First-principles data

According to DFT-r2SCAN, Ca2Ni4GeSi3 (#115) has a calculated band gap Eg of 0.0 eV.